Computed values

[r2SCAN + SOC] Co₂Ga₃V (space group P4/mmm, tetragonal): orbital moment μL of V for spins parallel to the c axis = -0.020 μ_B, orbital moment μL of Co for spins parallel to the c axis = 0.037 μ_B, V orbital moment for magnetization along the a axis = -0.025 μ_B
[r2SCAN + SOC] CCo₂FeSc (space group P4/mmm, tetragonal): Co orbital moment for magnetization along the a axis = 0.037 μ_B, C orbital moment for magnetization along the a axis = -0.001 μ_B
[r2SCAN + SOC] RbTl2VI6 (space group R3): orbital moment μL of V for spins parallel to the c axis = 0.047 μ_B, V orbital moment for magnetization along the a axis = -0.035 μ_B
[r2SCAN + SOC] FePd2 (space group P-3m1): orbital moment μL of Pd for spins parallel to the c axis = 0.030 μ_B
[r2SCAN + SOC] Co₄IrNi₄ (space group I4/mmm, tetragonal): orbital moment μL of Co for spins parallel to the c axis = 0.077 μ_B, Co orbital moment for magnetization along the a axis = 0.074 μ_B
[r2SCAN + SOC] MnPdCuGa (space group F-43m): Mn orbital moment for magnetization along the a axis = 0.005 μ_B, Pd orbital moment for magnetization along the a axis = 0.010 μ_B, Cu orbital moment for magnetization along the a axis = 0.004 μ_B
[r2SCAN + SOC] Co₂NNiPt (space group P4/mmm, tetragonal): orbital moment μL of N for spins parallel to the c axis = 0.004 μ_B, Ni orbital moment for magnetization along [110] = 0.008 μ_B
[r2SCAN + SOC] Mn2NiRh9 (space group P4/mmm): orbital moment μL of Ni for spins parallel to the c axis = 0.053 μ_B, Ni orbital moment for magnetization along the a axis = 0.053 μ_B